Compound & Symmetry & Method & Remark & Result \\
\hline
Ti2CrPt9 & P4/mmm, no. 123 & MACE-MPA-0 (machine-learned potential) & - & unit cell volume (Z = 1) 183.8 Å³; volume per atom 15.32 Å³ \\
PbTa2O6 & Pm & DFT-r2SCAN & - & unit cell volume (Z = 5) 628.2 Å³; volume per atom 13.96 Å³ \\
VNi9Cu2 & P4/mmm, no. 123 & DFT-r2SCAN & - & unit cell volume 129.0 Å³; number of formula units Z 1 \\
ReB & Pnma, no. 62 & SevenNet-0 (machine-learned potential) & - & unit cell volume (Z = 4) 83.38 Å³ \\
FeB2N3 & R32 & rev-vdW-DF2 & - & unit cell volume (hexagonal axes, 36 atoms) 323.2 Å³ \\
ScHfZrAl3 & Imm2, no. 44 & DFT-r2SCAN & - & unit cell volume (Z = 4) 456.1 Å³; volume per atom 19.00 Å³ \\
ordered Cs0.5K0.5AgTe & P-3m1, no. 164 & DFT-r2SCAN & - & unit cell volume 208.3 Å³; number of atoms in the cell 6; volume per atom 34.72 Å³ \\
PdSiF6 & R-3m & MS0 & doubtful: it relaxed to a cell whose proportions differ from the given one's by over 8% & unit cell volume (hexagonal axes) 444.9 Å³; number of atoms in the cell 24 \\